First-principles data

compound; space group; functional; remark; result
ZnLiKO₂; C2/m; DFT-r2SCAN; -; magnetic moment per formula unit 0.00 μB
Ge₂Si; Pmma; DFT-r2SCAN; -; net magnetic moment 0.00 μB per formula unit
Ni₂AlCo₃; P3m1; DFT-PBEsol; another spin order may be lower; magnetic moment 4.85 μB per formula unit
RhMnO₃; Cc; r2SCAN+U; -; magnetic moment per formula unit 4.0 μB
KMn3O6; Cmcm; r2SCAN+U; -; magnetic moment 0.00 μB per formula unit
TiLaN₂; P4/nmm; DFT-PBEsol; -; net magnetic moment 0.00 μB per formula unit
ReSb5O12(SO4)4; P-1; r2SCAN+rVV10; -; total magnetic moment 0.00 μB per formula unit
Mg5RhPd5Bi; Pmmm; DFT-r2SCAN; -; net moment per formula unit 0.00 μB
MnRuIrMgC; Pmmm; PBEsol+SOC; not the ground state; net moment 3.09 μB/formula unit
Ga₃InN₄; Cm; DFT-HSE06; -; total spin moment 0.00 μB/formula unit
V₃NaN₄; P3̄m1; DFT-r2SCAN; -; total magnetic moment 0.00 μB/formula unit
Mn₂SrAs₂; P3̄m1; DFT-r2SCAN; "not the ground state; doubtful: it relaxed to a cell whose proportions differ from the given one's by over 8%"; total magnetic moment 9.89 μB per formula unit
TiRb₄O₄; P4̄2₁c; DFT-r2SCAN; -; total magnetic moment 0.00 μB/formula unit
Pt₈Pd₂Rh; C2/m; DFT-r2SCAN; -; net moment 4.67 μB/formula unit
Sn₂AuNb; P1; DFT-r2SCAN; -; magnetic moment 0.00 μB per formula unit
VCa₆S₄O₄; I4/mmm; BLYP; another spin order may be lower; M_tot 1.00 μB per formula unit
YCo4B4; P42/n; DFT-r2SCAN; -; net magnetic moment 0.00 μB/formula unit
Ru₂MnZr; Fm3̄m; DFT-r2SCAN; -; net magnetic moment 0.00 μB per formula unit
Ga₂SiN₃; Imm2; DFT-r2SCAN; -; total spin moment 0.00 μB per formula unit
Ni₄Y₃Si₄; I4/mmm; DFT-r2SCAN; -; total spin moment 1.16 μB/formula unit
Sn₂AlIr₃Ta₃Li; Imm2; DFT-r2SCAN; -; net magnetic moment per f.u. 0.00 Bohr magnetons
Ti₂Sc₂N₅H; C2; DFT-HSE06; -; M_tot 0.00 μB per formula unit
RuCoPtPd; Pmmm; PBEsol+SOC; another spin order may be lower; net magnetic moment 2.45 μB/formula unit
Gd₂Ba₃O₇; I4/mmm; DFT-r2SCAN; the magnetic order is undecided; magnetic moment 12.0 μB/formula unit
CsCrP2S7; C2; DFT-HSE06; other calculations of this phase find no net moment; total spin moment 3.00 μB/formula unit
WHf₃N₆; Ia3̄; DFT-r2SCAN; -; net magnetic moment 0.00 μB/formula unit
BiSmO₂Br₂; P4mm; r2SCAN+rVV10; 4f moments left out; magnetic moment 0.00 μB per formula unit
PrRbTe₂; R3̄m; DFT-r2SCAN; other calculations of this phase find no net moment; net magnetic moment 2.0 μB per formula unit
Sc4Co2NiGa; R-3m; DFT-r2SCAN; -; net magnetic moment 1.77 μB per formula unit
Rh₄Hf₃Si₄; Immm; DFT-r2SCAN; -; total magnetic moment 0.00 μB/formula unit
Ni₄LuAs₂; P4₂/mnm; DFT-PBE; -; net moment per formula unit 0.00 μB
Mo₅As₄; I4/m; DFT-PBE; -; total magnetic moment per formula unit 0.00 μB